## Ba<sub>2</sub>AgCuS<sub>2</sub>F<sub>2</sub> in P-4m2, mobile electrons
r2SCAN+SOC results
peak relaxation-time-normalized power factor at 300 K: 2.6 ×10¹⁰ W/(m K² s)
peak relaxation-time-normalized power factor at 600 K: 6.6 ×10¹⁰ W/(m K² s)
peak relaxation-time-normalized power factor at 900 K: 11 ×10¹⁰ W/(m K² s)

## Na2Ca(SO4)2 in C2/c, holes
HSE06+SOC results
remark: The holes are so heavy that they may hop rather than move in bands, which the calculation assumes
peak relaxation-time-normalized power factor at 300 K: 10 ×10¹⁰ W/(m K² s)
peak relaxation-time-normalized power factor at 600 K: 11 ×10¹⁰ W/(m K² s)
peak relaxation-time-normalized power factor at 900 K: 9.4 ×10¹⁰ W/(m K² s)

## CsBrO<sub>3</sub> in R3m, hole carriers
r2SCAN+SOC results
peak relaxation-time-normalized power factor at 300 K: 7.1 ×10¹⁰ W/(m K² s)
peak relaxation-time-normalized power factor at 600 K: 19 ×10¹⁰ W/(m K² s)
peak relaxation-time-normalized power factor at 900 K: 22 ×10¹⁰ W/(m K² s)

## thortveitite-type Ca<sub>2</sub>As<sub>2</sub>O<sub>7</sub>, hole carriers
r2SCAN+SOC results
peak relaxation-time-normalized power factor at 300 K: 16 ×10¹⁰ W/(m K² s)
peak relaxation-time-normalized power factor at 600 K: 23 ×10¹⁰ W/(m K² s)
peak relaxation-time-normalized power factor at 900 K: 23 ×10¹⁰ W/(m K² s)

## Ga(IO<sub>3</sub>)<sub>3</sub> in P6<sub>3</sub>, hole carriers
r2SCAN+SOC results
remark: The holes are so heavy that they may hop rather than move in bands, which the calculation assumes
peak relaxation-time-normalized power factor at 300 K: 7.8 ×10¹⁰ W/(m K² s)
peak relaxation-time-normalized power factor at 600 K: 10 ×10¹⁰ W/(m K² s)
peak relaxation-time-normalized power factor at 900 K: 11 ×10¹⁰ W/(m K² s)

## BiCuZrS<sub>4</sub> in Imma, hole carriers
HSE06+SOC results
peak relaxation-time-normalized power factor at 300 K: 8.2 ×10¹⁰ W/(m K² s)
peak relaxation-time-normalized power factor at 600 K: 23 ×10¹⁰ W/(m K² s)
peak relaxation-time-normalized power factor at 900 K: 37 ×10¹⁰ W/(m K² s)

## orthorhombic Ga<sub>2</sub>Se<sub>3</sub> in Imm2, hole carriers
HSE06+SOC results
peak relaxation-time-normalized power factor at 300 K: 11 ×10¹⁰ W/(m K² s)
peak relaxation-time-normalized power factor at 600 K: 24 ×10¹⁰ W/(m K² s)
peak relaxation-time-normalized power factor at 900 K: 35 ×10¹⁰ W/(m K² s)

## Cs2NaAsO4 in No. 11, conduction-band electrons
r2SCAN+SOC results
peak relaxation-time-normalized power factor at 300 K: 2.7 ×10¹⁰ W/(m K² s)
peak relaxation-time-normalized power factor at 600 K: 7.3 ×10¹⁰ W/(m K² s)
peak relaxation-time-normalized power factor at 900 K: 13 ×10¹⁰ W/(m K² s)

## SrSnGeO<sub>5</sub> in C2/c, hole carriers
HSE06+SOC results
peak relaxation-time-normalized power factor at 300 K: 15 ×10¹⁰ W/(m K² s)
peak relaxation-time-normalized power factor at 600 K: 20 ×10¹⁰ W/(m K² s)
peak relaxation-time-normalized power factor at 900 K: 20 ×10¹⁰ W/(m K² s)

## Na<sub>7</sub>Al<sub>3</sub>O<sub>8</sub> in P-1, hole carriers
r2SCAN+SOC results
remark: The holes are so heavy that they may hop rather than move in bands, which the calculation assumes
peak relaxation-time-normalized power factor at 300 K: 2.4 ×10¹⁰ W/(m K² s)
peak relaxation-time-normalized power factor at 600 K: 2.2 ×10¹⁰ W/(m K² s)
peak relaxation-time-normalized power factor at 900 K: 2.5 ×10¹⁰ W/(m K² s)

## ordered Cd<sub>0.5</sub>Zn<sub>0.5</sub>Se<sub>0.5</sub>S<sub>0.5</sub> in P3m1, hole carriers
r2SCAN+SOC results
peak relaxation-time-normalized power factor at 300 K: 6.1 ×10¹⁰ W/(m K² s)
peak relaxation-time-normalized power factor at 600 K: 23 ×10¹⁰ W/(m K² s)
peak relaxation-time-normalized power factor at 900 K: 45 ×10¹⁰ W/(m K² s)

## RhSbSe in P2<sub>1</sub>3, mobile electrons
r2SCAN+SOC results
remark: The undoped crystal's own electrons and holes change the coefficient by 10 μV/K or more up to 10¹⁸ per cm³ at 600 K and up to 10¹⁹ at 900 K, and the second set's often at heavier doping and lower temperature too. Those values, of which some even have their sign reversed, hang on the gap, and on giving electrons and holes the same relaxation time. r2SCAN usually makes a gap too narrow. HSE06 gives these bands a gap of 1.13 eV
peak relaxation-time-normalized power factor at 300 K: 25 ×10¹⁰ W/(m K² s)
peak relaxation-time-normalized power factor at 600 K: 64 ×10¹⁰ W/(m K² s)
peak relaxation-time-normalized power factor at 900 K: 94 ×10¹⁰ W/(m K² s)

## ordered Hg<sub>0.5</sub>Cd<sub>0.5</sub>Se<sub>0.5</sub>S<sub>0.5</sub> in R3m, mobile electrons
r2SCAN+SOC results
remark: The undoped crystal's own electrons and holes change the coefficient by 10 μV/K or more up to 10¹⁸ per cm³ at 600 K and up to 10¹⁹ at 900 K, and the second set's often at heavier doping and lower temperature too. Those values hang on the gap, and on giving electrons and holes the same relaxation time. r2SCAN usually makes a gap too narrow. HSE06 gives these bands a gap of 0.58 eV
highest power factor normalised by the relaxation time at 600 K with a Seebeck coefficient of magnitude no less than 100 microvolts per K: 2.1 ×10¹⁰ W/(m K² s)
highest power factor normalised by the relaxation time at 900 K with a Seebeck coefficient of magnitude no less than 100 microvolts per K: 4.1 ×10¹⁰ W/(m K² s)

## KAlMo2O8 in P-3m1, holes
HSE06+SOC results
peak relaxation-time-normalized power factor at 300 K: 11 ×10¹⁰ W/(m K² s)
peak relaxation-time-normalized power factor at 600 K: 26 ×10¹⁰ W/(m K² s)
peak relaxation-time-normalized power factor at 900 K: 34 ×10¹⁰ W/(m K² s)

## Ti3O3N2 in Cmcm, holes
r2SCAN+SOC results
peak relaxation-time-normalized power factor at 300 K: 3.7 ×10¹⁰ W/(m K² s)
peak relaxation-time-normalized power factor at 600 K: 11 ×10¹⁰ W/(m K² s)
peak relaxation-time-normalized power factor at 900 K: 25 ×10¹⁰ W/(m K² s)

## BaAu<sub>2</sub>S<sub>2</sub> in I4<sub>1</sub>/amd, hole carriers
r2SCAN+SOC results
peak relaxation-time-normalized power factor at 300 K: 16 ×10¹⁰ W/(m K² s)
peak relaxation-time-normalized power factor at 600 K: 31 ×10¹⁰ W/(m K² s)
peak relaxation-time-normalized power factor at 900 K: 43 ×10¹⁰ W/(m K² s)

## K<sub>3</sub>AlO<sub>3</sub> in C2/m, mobile electrons
HSE06+SOC results
peak relaxation-time-normalized power factor at 300 K: 2.8 ×10¹⁰ W/(m K² s)
peak relaxation-time-normalized power factor at 600 K: 7.8 ×10¹⁰ W/(m K² s)
peak relaxation-time-normalized power factor at 900 K: 14 ×10¹⁰ W/(m K² s)

## Na<sub>3</sub>Sn<sub>2</sub>ClF<sub>6</sub> in R-3c, hole carriers
r2SCAN+SOC results
peak relaxation-time-normalized power factor at 300 K: 27 ×10¹⁰ W/(m K² s)
peak relaxation-time-normalized power factor at 600 K: 47 ×10¹⁰ W/(m K² s)
peak relaxation-time-normalized power factor at 900 K: 57 ×10¹⁰ W/(m K² s)

## Sr2IrNbO6 in C2/m, holes
r2SCAN+SOC results
remark: The undoped crystal's own electrons and holes change the coefficient by 10 μV/K or more up to 10¹⁸ per cm³ at 900 K, and the second set's often at heavier doping and lower temperature too. Those values hang on the gap, and on giving electrons and holes the same relaxation time. r2SCAN usually makes a gap too narrow. HSE06 gives these bands a gap of 2.55 eV
peak relaxation-time-normalized power factor at 300 K: 21 ×10¹⁰ W/(m K² s)
peak relaxation-time-normalized power factor at 600 K: 35 ×10¹⁰ W/(m K² s)
peak relaxation-time-normalized power factor at 900 K: 42 ×10¹⁰ W/(m K² s)

## Ba6Mg7H26 in Immm, electrons
HSE06+SOC results
peak relaxation-time-normalized power factor at 300 K: 8.9 ×10¹⁰ W/(m K² s)
peak relaxation-time-normalized power factor at 600 K: 15 ×10¹⁰ W/(m K² s)
peak relaxation-time-normalized power factor at 900 K: 19 ×10¹⁰ W/(m K² s)

## CaSc2TiO6 in R3, electrons
HSE06+SOC results
remark: The electrons are so heavy that they may hop rather than move in bands, which the calculation assumes
peak relaxation-time-normalized power factor at 300 K: 18 ×10¹⁰ W/(m K² s)
peak relaxation-time-normalized power factor at 600 K: 20 ×10¹⁰ W/(m K² s)
peak relaxation-time-normalized power factor at 900 K: 18 ×10¹⁰ W/(m K² s)

## YBiS<sub>3</sub> in P2<sub>1</sub>/m, hole carriers
HSE06+SOC results
peak relaxation-time-normalized power factor at 300 K: 4.4 ×10¹⁰ W/(m K² s)
peak relaxation-time-normalized power factor at 600 K: 10 ×10¹⁰ W/(m K² s)
peak relaxation-time-normalized power factor at 900 K: 17 ×10¹⁰ W/(m K² s)

## SrGe<sub>6</sub>N<sub>8</sub> in Imm2, hole carriers
HSE06+SOC results
peak relaxation-time-normalized power factor at 300 K: 17 ×10¹⁰ W/(m K² s)
peak relaxation-time-normalized power factor at 600 K: 27 ×10¹⁰ W/(m K² s)
peak relaxation-time-normalized power factor at 900 K: 30 ×10¹⁰ W/(m K² s)

## ZrRu<sub>3</sub>C in Pm-3m, hole carriers
HSE06+SOC results
peak relaxation-time-normalized power factor at 300 K: 0.017 ×10¹⁰ W/(m K² s)
peak relaxation-time-normalized power factor at 600 K: 0.072 ×10¹⁰ W/(m K² s)
peak relaxation-time-normalized power factor at 900 K: 0.15 ×10¹⁰ W/(m K² s)

## KSc<sub>2</sub>F<sub>7</sub> in Cmmm, hole carriers
r2SCAN+SOC results
remark: The holes are so heavy that they may hop rather than move in bands, which the calculation assumes
peak relaxation-time-normalized power factor at 300 K: 18 ×10¹⁰ W/(m K² s)
peak relaxation-time-normalized power factor at 600 K: 20 ×10¹⁰ W/(m K² s)
peak relaxation-time-normalized power factor at 900 K: 21 ×10¹⁰ W/(m K² s)

## ordered Mg<sub>0.75</sub>Hg<sub>0.25</sub>Se in P-43m, mobile electrons
HSE06+SOC results
peak relaxation-time-normalized power factor at 300 K: 1.7 ×10¹⁰ W/(m K² s)
peak relaxation-time-normalized power factor at 600 K: 4.6 ×10¹⁰ W/(m K² s)
peak relaxation-time-normalized power factor at 900 K: 9.8 ×10¹⁰ W/(m K² s)

## Ba<sub>3</sub>P<sub>14</sub> in P2<sub>1</sub>/c, mobile electrons
r2SCAN+SOC results
peak relaxation-time-normalized power factor at 300 K: 14 ×10¹⁰ W/(m K² s)
peak relaxation-time-normalized power factor at 600 K: 23 ×10¹⁰ W/(m K² s)
peak relaxation-time-normalized power factor at 900 K: 27 ×10¹⁰ W/(m K² s)

## Na<sub>2</sub>(NH<sub>3</sub>)<sub>2</sub>B<sub>12</sub>H<sub>12</sub> in P-3m1, mobile electrons
r2SCAN+SOC results
peak relaxation-time-normalized power factor at 300 K: 2.9 ×10¹⁰ W/(m K² s)
peak relaxation-time-normalized power factor at 600 K: 7.9 ×10¹⁰ W/(m K² s)
peak relaxation-time-normalized power factor at 900 K: 14 ×10¹⁰ W/(m K² s)

## Pb<sub>2</sub>CdO<sub>2</sub>Cl<sub>2</sub> in C2/m, mobile electrons
r2SCAN+SOC results
peak relaxation-time-normalized power factor at 300 K: 6.7 ×10¹⁰ W/(m K² s)
peak relaxation-time-normalized power factor at 600 K: 16 ×10¹⁰ W/(m K² s)
peak relaxation-time-normalized power factor at 900 K: 25 ×10¹⁰ W/(m K² s)

## SbAsS<sub>3</sub> in Pnma, mobile electrons
HSE06+SOC results
peak relaxation-time-normalized power factor at 300 K: 13 ×10¹⁰ W/(m K² s)
peak relaxation-time-normalized power factor at 600 K: 38 ×10¹⁰ W/(m K² s)
peak relaxation-time-normalized power factor at 900 K: 59 ×10¹⁰ W/(m K² s)

## YCuPb in P63mc, electrons
HSE06+SOC results
peak relaxation-time-normalized power factor at 300 K: 2.0 ×10¹⁰ W/(m K² s)
peak relaxation-time-normalized power factor at 600 K: 7.8 ×10¹⁰ W/(m K² s)
peak relaxation-time-normalized power factor at 900 K: 15 ×10¹⁰ W/(m K² s)

## MoO<sub>3</sub> in Cmcm, hole carriers
HSE06+SOC results
peak relaxation-time-normalized power factor at 300 K: 32 ×10¹⁰ W/(m K² s)
peak relaxation-time-normalized power factor at 600 K: 63 ×10¹⁰ W/(m K² s)
peak relaxation-time-normalized power factor at 900 K: 86 ×10¹⁰ W/(m K² s)